Calculated properties

Sr3SF3 (R-3) by DFT-r2SCAN => average Bader charge of Sr 1.55 e, average Bader charge of S -1.53 e, average Bader charge of F -0.89 e
Ba2Sc2Si2O (I4/mmm) by r²SCAN+rVV10 => nearest-neighbour Sc–O distance 2.21 Å, nearest-neighbour Sc–Si distance 2.89 Å, nearest-neighbour Ba–O distance 2.94 Å